DFT results

Compound & Space group & Theory & Remark & Result \\
\hline
NiRh2Ge & Fmmm, no. 69 & r²SCAN & - & cell volume 415.7 Å³; number of atoms in the cell 32 \\
In4Al2NSbAs4 & Pm & PBE0-1/3 & - & cell volume 296.1 Å³; number of atoms in the cell 12 \\
NbZr2C3 & Immm, no. 71 & GGA-PBE & - & cell volume (Z = 2) 148.7 Å³; volume per atom 12.39 Å³ \\
MgAl2Se4 & I-4 & r2SCAN+rVV10 & - & cell volume (14 atoms) 351.7 Å³ \\
Sn4Pt & Ccce, no. 68 & LDA & - & cell volume 458.6 Å³; number of formula units Z 4 \\
TiMgTeO6 & P-31c, no. 163 & r²SCAN & - & cell volume (Z = 2) 200.3 Å³; volume per atom 11.13 Å³ \\
SnAlCaN3 & R3m, no. 160 & r²SCAN & - & cell volume (hexagonal axes, 18 atoms) 221.6 Å³ \\
Ga2ReGe & P42/mnm, no. 136 & GGA-PBE & - & cell volume (16 atoms) 301.1 Å³; volume per atom 18.82 Å³ \\
ScY2N3 & P-3m1, no. 164 & r²SCAN & - & cell volume 81.36 Å³; number of formula units Z 1 \\
Be4Cd2Se3Te3 & P3m1, no. 156 & r²SCAN & - & cell volume 284.1 Å³; number of atoms in the cell 12 \\
RePt & P4/mmm & r²SCAN & - & cell volume 29.58 Å³; number of formula units Z 1; volume per atom 14.79 Å³ \\
L12 AlPt3 & - & r2SCAN+SOC & - & cell volume 58.71 Å³; number of formula units Z 1; volume per atom 14.68 Å³ \\
InPdF6 & P2/c, no. 13 & PET-MAD-S 1.6 (machine-learned potential) & - & cell volume (Z = 2) 217.9 Å³; volume per atom 13.62 Å³ \\
RuFe3Li2O8 & P4332, no. 212 & r2SCAN+U & - & cell volume (56 atoms) 599.8 Å³ \\
MgGd2BaO5 & P4/mbm, no. 127 & r²SCAN & - & cell volume 253.8 Å³; number of atoms in the cell 18 \\
Ga3In3P4Sb2 & P3m1, no. 156 & HISS+SOC & - & cell volume (Z = 1) 303.3 Å³ \\
GaIn2AlTe2SeS & Cm, no. 8 & r2SCAN+D3(BJ) & - & cell volume 486.3 Å³; number of formula units Z 2 \\
PdNiNa2F6 & Pc, no. 7 & r2SCAN+U & - & cell volume 253.2 Å³; number of atoms in the cell 20; volume per atom 12.66 Å³ \\
AlScGa2O6 & R3, no. 146 & B1WC & - & cell volume (hexagonal axes, 30 atoms) 292.1 Å³ \\
TlCs3TeS & P21/m, no. 11 & optB86b-vdW & - & cell volume 489.0 Å³; number of formula units Z 2 \\
NaNdO2 & I41/amd & r²SCAN & not the ground state & cell volume 241.2 Å³; number of formula units Z 4 \\
AlB2-type Ga2Ba & - & r2SCAN+SOC & - & cell volume 86.58 Å³; number of atoms in the cell 3; volume per atom 28.86 Å³ \\
TlSbSe2 & P21/c, no. 14 & r2SCAN+rVV10 & - & cell volume 948.8 Å³; number of formula units Z 8 \\
TaAg4W3 & Im-3m & GGA-PBE & - & cell volume 271.0 Å³; number of atoms in the cell 16; volume per atom 16.94 Å³ \\
B20 RuGe & P213, no. 198 & GGA-PBE & - & cell volume (Z = 4) 118.8 Å³ \\
WRu2Ga & P4/mmm & vdW-DF3-opt1 & - & cell volume 56.07 Å³; number of atoms in the cell 4 \\
AgNi2V & P4/mmm, no. 123 & r2SCAN+rVV10 & - & cell volume (4 atoms) 50.38 Å³ \\
Pt2Ni7 & C2/m, no. 12 & r²SCAN & - & cell volume 212.6 Å³; number of formula units Z 2; volume per atom 11.81 Å³ \\
Cu2ZnSnS4 & P-42c & MACE-MPA-0 (machine-learned potential) & - & cell volume (Z = 2) 326.2 Å³; volume per atom 20.39 Å³ \\
AgTaO7Se2 & Cmcm, no. 63 & r2SCAN+rVV10 & - & cell volume 603.7 Å³; number of formula units Z 4; volume per atom 13.72 Å³ \\
TiGeWO6 & Cmmm, no. 65 & r2SCANh & - & cell volume (Z = 4) 369.4 Å³ \\
KFeSe2 & C2/c & SevenNet-0 (machine-learned potential) & - & cell volume 455.6 Å³; number of formula units Z 4 \\